Simulation summary

1. orthorhombic TmRh4Ge2 (space group Pnma, orthorhombic): r2SCAN Tm 5d orbital occupancy per atom 2.0, DOS-weighted average of E − E_F over occupied Tm 5d states -3.13 eV, Rh 4d orbital occupancy per atom 8.4, DOS-weighted average of E − E_F over occupied Rh 4d states -2.66 eV, Ge 4s orbital occupancy per atom 1.3, DOS-weighted average of E − E_F over occupied Ge 4s states -9.85 eV
2. tetragonal Sr4LaSe5 (space group I4/mmm, tetragonal): r2SCAN+rVV10 La 5d orbital occupancy per atom 2.1, La 4f orbital occupancy per atom 0.2, DOS-weighted average of E − E_F over occupied La 4f states -2.92 eV, Se 4p orbital occupancy per atom 5.2, DOS-weighted average of E − E_F over occupied Se 4p states -3.93 eV
3. triclinic C14H16O2 (space group P-1, triclinic): r2SCAN+rVV10 C 2p orbital occupancy per atom 2.8, barycentre of the filled part of the C 2p band referenced to the valence band edge E_v -4.44 eV, H 1s orbital occupancy per atom 0.7, barycentre of the filled part of the H 1s band referenced to the valence band edge E_v -5.06 eV, O 2p orbital occupancy per atom 4.4, barycentre of the filled part of the O 2p band referenced to the valence band edge E_v -3.65 eV
4. orthorhombic CaTaNi10 (space group Pmmm, orthorhombic): r2SCAN Ta 5d orbital occupancy per atom 3.9, DOS-weighted average of E − E_F over occupied Ta 5d states -3.10 eV, Ni 3d orbital occupancy per atom 8.9, DOS-weighted average of E − E_F over occupied Ni 3d states -2.11 eV